When interstitial germanium in LiCa$_{7}$Ge$_{3}$H$_{3}$ [Pnma, orthorhombic] (in the growth limit that most favours this defect) is calculated with r2SCAN with HSE06 band edges, the defect formation energy of the +4 charge state for E$_{F}$ at the valence band edge is 1.85 eV, the defect formation energy of the +2 charge state for E$_{F}$ at the valence band edge is 1.16 eV, the defect formation energy of the +1 charge state for E$_{F}$ at the valence band edge is 1.27 eV, the defect formation energy of the 0 charge state for E$_{F}$ at the valence band edge is 1.59 eV and the defect formation energy of the -2 charge state for E$_{F}$ at the valence band edge is 3.04 eV. When Y$_{2}$FeSbO$_{7}$ [Imma, orthorhombic] (300 K) is calculated with r2SCAN+U, the κ$_{lat}$ (a axis) is 2.5 W m-1 K-1, the κ$_{lat}$ (b axis) is 2.8 W m-1 K-1 and the κ$_{L}$ along c is 2.2 W m-1 K-1. We ran r2SCANh on Zn$_{15}$SnGe$_{16}$As$_{8}$P$_{24}$ [P1, triclinic] and found that its mean atomic volume is 20.7 A^3/atom. We ran HSE06 + spin-orbit coupling on conduction electrons in BaMgF$_{4}$ [Cmcm, orthorhombic] and found that its (S²σ/τ)_max at T = 300 K is 3.0 ×10¹⁰ W/(m K² s), its (S²σ/τ)_max at T = 600 K is 8.1 ×10¹⁰ W/(m K² s) and its (S²σ/τ)_max at T = 900 K is 15 ×10¹⁰ W/(m K² s). We ran SCAN+rVV10 on Ga2AlPSe3 [Cm] and found that its m$_{e}$* is 0.15 m_0. When Ni$_{2}$Bi$_{3}$Te [C2/m, monoclinic] is calculated with r²SCAN, the mean atomic volume is 24.1 A^3/atom. We ran r²SCAN on Ti$_{3}$NbMn$_{2}$ [P4/mmm, tetragonal] and found that its modulus of elasticity in shear is 48.0 GPa, its tensile modulus is 128 GPa, its Poisson ratio is 0.33, its mass density is 6.48 g/cm³, its bulk modulus under hydrostatic loading is 124 GPa and its universal elastic anisotropy index is 0.33. When AgAlGeO$_{4}$ [I$\bar{4}$, tetragonal] is calculated with r²SCAN, the E$_{f}$ is -1.96 eV atom⁻¹. We ran r²SCAN on Ba$_{2}$PdPt$_{3}$Ge$_{4}$ [P$\bar{4}$m2, tetragonal] and found that its volume-specific absorption cross-section σ$_{abs}$/V of a small sphere in H₂O (400–700 nm) is 29 μm²/μm³ and its volume-specific absorption cross-section σ$_{abs}$/V of a small sphere in H₂O (700–1350 nm) is 5.2 μm²/μm³. When the rhombohedral LiCoO2 (0001)/trigonal SrGeTeO6 (0001) interface is calculated with r2SCAN+rVV10, the work of separation is 1.83 J/m2, the shortest distance across the interface is 1.98 Å and the dipole-induced potential shift at the interface is 1.40 eV. When Ba$_{2}$ThBe$_{2}$As$_{4}$ [C2/m, monoclinic] is calculated with r2SCAN+rVV10, the effective electron mass in the b direction is 0.20 m_0, the effective electron mass at 8° to the c direction is 0.32 m_0 and the electron eff. mass (8° off the (100) normal) is 1.2 m_0. We ran r2SCAN+rVV10 on KRuCl$_{4}$ [P$\bar{1}$, triclinic] and found that its E$_{f}$ is -1.33 eV atom⁻¹. We ran r²SCAN on PbMg2Cl6 [P-31m] and found that its mean atomic volume is 25.1 A^3/atom. When NaIn$_{2}$VCl$_{6}$ [Pnnm, orthorhombic] is calculated with r2SCAN+U+rVV10, the E above hull is 86 meV per atom and the mass density is 3.36 g/cm³. We ran rSCAN on V2Rh3 [I4/mmm] and found that its DOS near E$_{F}$ (about ±0.2 eV) is 1.188 states/eV per atom. When Li$_{2}$SbF$_{5}$ [Cm, monoclinic] is calculated with r2SCAN, without spin-orbit coupling, over all directions, the m$_{e}$* is 1.41 m_0.